| formula | symmetry | functional | remark | result |
|---|---|---|---|---|
| Zr$_{2}$AgAl | No. 123 | LDA | - | unit cell volume (Z = 1) 73.38 Å³; volume per atom 18.34 Å³ |
| KLaTi$_{2}$O$_{6}$ | No. 225 | PBEsol | - | unit cell volume (40 atoms) 469.7 Å³ |
| CSe$_{2}$ (carbon diselenide) | No. 64 | rVV10 | - | unit cell volume (Z = 4) 329.8 Å³ |
| Ba$_{5}$Bi$_{6}$ | No. 43 | r²SCAN+rVV10 | - | volume of the conventional unit cell (Z = 8) 3745 Å³ |
| CdCl$_{2}$ (cadmium chloride) | No. 58 | r2SCAN | - | volume of the unit cell (6 atoms) 149.6 Å³ |
| CsNaThO3 | P21/m | r2SCAN | - | unit cell volume (12 atoms) 258.2 Å³ |
| SnGe | No. 53 | PBEsol | - | volume of the unit cell 227.2 Å³; number of formula units Z 4 |
| Mn$_{4}$FeCo$_{3}$ | No. 71 | r2SCAN | - | volume of the conventional unit cell 193.4 Å³; number of formula units Z 2; volume per atom 12.09 Å³ |
| Hg$_{3}$Ag | No. 25 | WC | doubtful: it relaxed to a cell whose proportions differ from the given one's by over 8% | cell volume 75.85 Å³; number of atoms in the cell 4 |
| Gd3PbVO8 | Cmcm | PBE+U | - | unit cell volume 785.2 Å³; number of formula units Z 4; volume per atom 15.10 Å³ |
| AgCuO | Cmme | PBEsol | - | unit cell volume (12 atoms) 175.7 Å³ |
| HfMo$_{2}$N$_{4}$ | No. 58 | r2SCAN | - | unit cell volume 157.5 Å³; number of atoms in the cell 14 |
| cubic spinel lithium manganese oxide | - | PET-OMat-S (machine-learned potential) | - | cell volume V 590.3 Å³; number of atoms in the cell 56; volume per atom 10.54 Å³ |
| Sr$_{2}$HfS$_{4}$ | No. 139 | PBEsol | - | conventional cell volume (Z = 2) 350.7 Å³ |
| HgZnSeTe | No. 25 | PBE | - | conventional cell volume (4 atoms) 119.9 Å³ |
| Ba$_{2}$PbSnH$_{8}$ | No. 99 | PBE+D3(BJ) | - | unit cell volume 183.0 Å³; number of formula units Z 1; volume per atom 15.25 Å³ |